First-principles data

- CsTh$_2$(PO$_4$)$_3$ in C2/c: r²SCAN computed lowest direct bandgap including spin-orbit interaction 5.25 eV
- PdAu2Al6 in Immm: r²SCAN zz component of the Pd electric-field-gradient tensor in its principal axis system -0.55 ×10²¹ V/m², Pd quadrupolar asymmetry parameter η$_Q$ 0.21, magnitude of the Pd quadrupole coupling constant 8.81 MHz, frequency of the uppermost Pd NQR line 2.62 MHz
- Nb-Be compound Nb$_2$Be$_{17}$ in R-3m, (10-11) facet, outermost layer Be, subsurface 4 Be: r²SCAN work function Φ 4.7 eV
- Ca-Pd compound Ca$_{13}$Pd$_2$ in P-1: r²SCAN (remark: metallic, and in good metals electrons carry most of the heat) ratio of bulk modulus to shear modulus 1.73, P-wave velocity V$_P$ 4.00 km/s, shear wave velocity 2.29 km/s, mean sound velocity v$_m$ 2.54 km/s, characteristic Debye temperature Θ 223 K, κ$_{min}$ 0.42 W/mK